Calculated properties

Within r2SCAN, NiHfSi [Pnma, #62] is found to have a ∂P_a/∂T at constant strain at room temperature of 4.1 MPa/K, a thermal pressure slope ∂P_th/∂T along b at room temperature of 5.0 MPa/K and a thermal pressure coefficient along the c axis at room temperature of 4.2 MPa/K.

Within r2SCAN, V2Mg3O8 [Cmce, #64] is found to have a ∂P_a/∂T at constant strain at room temperature of 3.4 MPa/K, a thermal pressure slope ∂P_th/∂T along b at room temperature of 2.5 MPa/K and a thermal pressure coefficient along the c axis at room temperature of 2.7 MPa/K.

Within r2SCAN, stannite SnZnCu2S4 is found to have a ∂P_a/∂T at constant strain at room temperature of 2.2 MPa/K, a thermal pressure slope ∂P_th/∂T along b at room temperature of 2.2 MPa/K and a thermal pressure coefficient along the c axis at room temperature of 2.2 MPa/K.

Bi2Ca4O9 [P-3c1, #165] was studied in r2SCAN, where its ∂P_a/∂T at constant strain at room temperature equals 2.8 MPa/K, its thermal pressure slope ∂P_th/∂T along b at room temperature equals 2.8 MPa/K and its thermal pressure coefficient along the c axis at room temperature equals 2.5 MPa/K.

Within r2SCAN, 2H-Si is found to have a ∂P_a/∂T at constant strain at room temperature of 0.77 MPa/K, a thermal pressure slope ∂P_th/∂T along b at room temperature of 0.77 MPa/K and a thermal pressure coefficient along the c axis at room temperature of 0.84 MPa/K.

CaAl2Si2 [P-3m1] was studied in r2SCAN, where its ∂P_a/∂T at constant strain at room temperature equals 2.0 MPa/K, its thermal pressure slope ∂P_th/∂T along b at room temperature equals 2.0 MPa/K and its thermal pressure coefficient along the c axis at room temperature equals 2.1 MPa/K.